According to r²SCAN, BeBN [Cmcm] has a net magnetic moment of 0.00 μB per formula unit.
At the r²SCAN level, NaSrCaGeN₃ [C2/c, no. 15] shows a net magnetic moment of 0.00 μB per formula unit.
According to GGA-PBEsol, K₂CuO₂ [I4/mmm, no. 139] (remark: another spin order may be lower) has a net magnetic moment of 1.0 μB per formula unit.
According to r²SCAN, LiSrBi [Pnma, no. 62] has a net magnetic moment of 0.00 μB per formula unit.
At the GGA-PBE level, Sc2Ni2N3I3 [P-6m2] (remark: another spin order may be lower) shows a net magnetic moment of 1.31 μB per formula unit.
According to HSEsol, MgCd₂ZnTe₄ [I4̄, no. 82] has a net magnetic moment of 0.00 μB per formula unit.
According to r²SCAN, TbCoGe3 [Cmmm] (remark: 4f moments left out) has a net magnetic moment of 0.00 μB per formula unit.
At the GGA-PBE level, zinc-blende AgI shows a net magnetic moment of 0.00 μB per formula unit.
At the GGA-PBE level, CdMnTe₂ [P4/mmm, no. 123] (remark: not the ground state) shows a net magnetic moment of 4.79 μB per formula unit.
At the r²SCAN level, C₅H₃O₄ [P2₁/c, no. 14] shows a net magnetic moment of 0.00 μB per formula unit.
According to WC, CsVI₆ [F4̄3m, no. 216] (remark: another spin order may be lower) has a net magnetic moment of 0.56 μB per formula unit.
According to r²SCAN, BaMnIn₃ [Pm3̄m, no. 221] has a net magnetic moment of 0.00 μB per formula unit.
According to r²SCAN, Sc₂ZrRu₂Ag₂ [I4/mmm, no. 139] has a net magnetic moment of 0.00 μB per formula unit.
According to r2SCAN+U, Zn₂Fe₃CrO₈ [R3̄m, no. 166] has a net magnetic moment of 12.00 μB per formula unit.
At the HSEsol level, Ca5Te4Se [I-4m2] shows a net magnetic moment of 0.00 μB per formula unit.
According to r2SCAN+U, Fe₆Sb₆O₁₇ [P4̄, no. 81] has a net magnetic moment of 0.00 μB per formula unit.
According to r²SCAN, InSnF₃ [P2₁2₁2₁, no. 19] has a net magnetic moment of 0.00 μB per formula unit.
According to r²SCAN, TbCd₂ [P6/mmm, no. 191] (remark: 4f moments left out) has a net magnetic moment of 0.15 μB per formula unit.
According to r²SCAN, Mn₃FeCo₄Bi₂ [I4/mmm, no. 139] has a net magnetic moment of 19.94 μB per formula unit.
At the GGA-PBE level, Hf₃ZnN [Pm3̄m, no. 221] shows a net magnetic moment of 0.00 μB per formula unit.
At the r²SCAN level, FePd₂Cu₂Be₅ [P4/mmm, no. 123] shows a net magnetic moment of 0.00 μB per formula unit.
At the r²SCAN level, Zr6AuBi2 [P-62m] shows a net magnetic moment of 0.00 μB per formula unit.
According to GGA-PBE, ZrRuN [P4/nmm, no. 129] has a net magnetic moment of 0.46 μB per formula unit.
At the GGA-PBEsol level, FePtNi₂ [Pmmm, no. 47] (remark: another spin order may be lower) shows a net magnetic moment of 4.30 μB per formula unit.
At the r²SCAN level, AlGeS [Cmcm, no. 63] shows a net magnetic moment of 0.00 μB per formula unit.
At the PBE+U level, Gd3Pt6Ga2 [Im-3m] (remark: another spin order may be lower) shows a net magnetic moment of 22.18 μB per formula unit.
At the r2SCAN+rVV10 level, ThPu2I6 [R3m] shows a net magnetic moment of 0.00 μB per formula unit.
According to GGA-PBEsol, FeCoNiPt [P4/mmm, no. 123] (remark: another spin order may be lower) has a net magnetic moment of 5.51 μB per formula unit.
At the r²SCAN level, Ca₂AgIn [Pmma, no. 51] shows a net magnetic moment of 0.00 μB per formula unit.
At the r²SCAN level, CsZr₂Se₆ [Immm, no. 71] shows a net magnetic moment of 0.00 μB per formula unit.
At the r²SCAN level, MgScTiS₄ [Pm, no. 6] (remark: the magnetic order is undecided) shows a net magnetic moment of 1.00 μB per formula unit.
At the r²SCAN level, HfNb2C3 [P-3m1] shows a net magnetic moment of 0.00 μB per formula unit.